Simulation summary

Formula; Symmetry; Case; observed; Theory; Result
AgVO3·H2O; Pnma; -; -; r2SCAN+rVV10; "bulk modulus divided by modulus of rigidity 1.86; compressional wave velocity 3.51 km s⁻¹; shear-wave speed c_s 1.96 km s⁻¹; Debye sound velocity v_D 2.18 km s⁻¹; Debye temperature θ_D 287 K; κ_L,min 0.80 W/m·K"
AlCsH5As3O12; Cc; -; AlCsH5As3O12 (monoclinic): density = 3.756 g/cm³ (calculated from X-ray cell); DFT-r2SCAN; "energy above the hull (EAH) 0.0 meV per atom; E_coh 4.23 eV per atom; mass density 3.73 g/cm3"
VZn2AcN4; I-42m; +2% uniaxial strain along [001]; -; DFT-HSE06; theoretical direct band gap 2.799 eV
Ca2MnFeO5; Pnma; at 300 K; -; r2SCAN+U; "cutoff frequency for 50% of the phonon heat transport 69 1/cm; cutoff frequency for 90% of the phonon heat transport 242 1/cm"
Ca2Mn3O8; C2/m; -; -; DFT-r2SCAN; magnetic moment per atom 0.00 Bohr magnetons per atom
Mo2W3V2; C2/m; -; -; DFT-r2SCAN; average volume per atom 15.1 Å3/atom
Sr2LaAu2; P4/mbm; -; -; DFT-r2SCAN; "plasma frequency 2.54 eV; root-mean-square Fermi velocity 2.92 ×10⁵ m/s; figure of merit ρ_0λ 25.4 ×10⁻¹⁶ Ω m²; ω_p,min 2.53 eV; maximum plasma frequency 2.55 eV; figure of merit ρλ along the optimal transport axis 25.0 ×10⁻¹⁶ Ω m²"
FeSrN2; P-1; -; -; DFT-r2SCAN; "energy above the hull (EAH) 36 meV per atom; E_coh 4.58 eV per atom; mass density 4.96 g/cm3"